{"formula": "Au₂Hg", "sg": "Cmcm", "xc": "r²SCAN+D4", "volume of the conventional unit cell [Å³]": 477.1, "number of formula units Z": 8}
{"formula": "PPt₅Sn", "sg": "P4/mmm", "xc": "HSE06", "volume of the conventional unit cell (7 atoms) [Å³]": 110.2}